Simulation summary

At the r2SCAN+D3(BJ)-ATM level, ZrSnBr8 (P2) (remark: doubtful) shows an average electron effective mass of 2.40 m_e.
At the DFT-r2SCAN level, Na2CuSiS4 (I-4) shows an average electron effective mass of 2.50 m_e.
According to r2SCAN+rVV10, PtSe2Cl2 (C2/m) has an average electron effective mass of 1.20 m_e.
At the TASK level, Be2Sn2P3Bi (C2) shows an average electron effective mass of 0.35 m_e.
At the DFT-PBEsol level, Sr3Ca5Ni2S12 (R32) (-1.6% biaxial strain in the (11-20) plane) (remark: doubtful: the gap is so narrow that the bands may be inverted) shows an average electron effective mass of 0.53 m_e.
According to DFT-r2SCAN, CdAl4Se7 (C2/c) has an average electron effective mass of 0.20 m_e.
At the DFT-PBEsol level, KNaTa2O6 (Amm2) (remark: doubtful) shows an average electron effective mass of 0.39 m_e.
At the DFT-r2SCAN level, TlVF6 (R-3) (remark: doubtful) shows an average electron effective mass of 4.14 m_e.
According to MS0, RbK3Na4S4 (I4mm) has an average electron effective mass of 0.33 m_e.
According to r2SCAN+rVV10, Cs3Y2NpS6 (C2/m) has an average electron effective mass of 0.49 m_e.
As measured, TiO2 (I41/amd) has an electron mass of 1 m_e (anatase, smallest effective mass, slightly oxygen-deficient). At the revTPSS level, anatase TiO2 (I41/amd) shows an average electron effective mass of 0.57 m_e.
At the DFT-r2SCAN level, GaAlO3 (R32) shows an average electron effective mass of 0.35 m_e.
According to DFT-HSE06, NaCuCdS2 (P3m1) (at 1.5 GPa) has an average electron effective mass of 0.21 m_e.
At the r2SCAN+rVV10 level, Sn3As2Te2S4 (R-3m) shows an average electron effective mass of 0.20 m_e.
According to DFT-PBEsol, Rb2Zn2OSeS (Cm) has an average electron effective mass of 0.23 m_e.
According to r2SCAN+D3(BJ), InAlPAs (P3m1) (+3% uniaxial strain along [1-100]) (remark: doubtful) has an average electron effective mass of 0.18 m_e.
According to DFT-r2SCAN, C14H12O8S4 (P-1) (+1.2% uniaxial strain along [100]) has an average electron effective mass of 3.24 m_e.
According to r2SCAN+rVV10, CsLiReBr6 (P-31c) has an average electron effective mass of 9.40 m_e.
At the DFT-r2SCAN level, CsRb3Cd4O2S4 (P1) (on the lattice of CsRb3Cd4O2Se4) shows an average electron effective mass of 0.27 m_e.
At the DFT-PBEsol level, ZnHfO3 (R-3) shows an average electron effective mass of 0.39 m_e.
At the r2SCAN+rVV10 level, (AsCl4)(AsF6) (P4/n) shows an average electron effective mass of 3.30 m_e.
According to r2SCAN+rVV10, P4O3S6 (P21/m) has an average electron effective mass of 2.20 m_e.
At the r2SCAN+rVV10 level, Rb3Tl2Br5 (C2/m) shows an average electron effective mass of 0.94 m_e.
At the r2SCAN+rVV10 level, C6H2Cl3NO2 (P-1) shows an average electron effective mass of 23.00 m_e.
According to r2SCAN+rVV10, RbTaOCl4 (C2) has an average electron effective mass of 2.00 m_e.
According to DFT-r2SCAN, Cd4BeSe2Te3 (Imm2) has an average electron effective mass of 0.12 m_e.
At the DFT-HSE06 level, rhombohedral Al4C3 (+3.6% shear strain between [1-100] and [11-20]) (remark: doubtful) shows an average electron effective mass of 0.33 m_e.
According to r2SCAN+rVV10, BaMnBiF (P4/nmm) has an average electron effective mass of 1.70 m_e.
At the r2SCAN+rVV10 level, AgAlSnTe4 (I-4) shows an average electron effective mass of 0.40 m_e.
According to r2SCAN+rVV10, NaTlPuCl6 (P-31c) has an average electron effective mass of 28.00 m_e.
At the mBJ level, Pb2AlNbO6 (Fm-3m) shows an average electron effective mass of 1.59 m_e.
According to rSCAN, Zn6S2Se3Te (Pm) has an average electron effective mass of 0.15 m_e.